Computed values

Ni4YZn (#187) by DFT-r2SCAN -> net magnetic moment 0.23 μB per formula unit
SbV (#63) by DFT-PBE -> net magnetic moment 0.00 μB per formula unit
Co2FeTi (#225) by DFT-PBEsol -> net magnetic moment 5.16 μB per formula unit
LuTe2Tl (#166) by DFT-r2SCAN -> net magnetic moment 0.00 μB per formula unit
AgITe3 (#28) by r2SCAN+rVV10 -> net magnetic moment 0.00 μB per formula unit
LiVO3·H2O (#4) by DFT-r2SCAN -> net magnetic moment 0.00 μB per formula unit
FeSiZn2 (#225) by DFT-PBE (remark: not the ground state) -> net magnetic moment 2.02 μB per formula unit
Ge2Se3 (#162) by optB86b-vdW -> net magnetic moment 0.00 μB per formula unit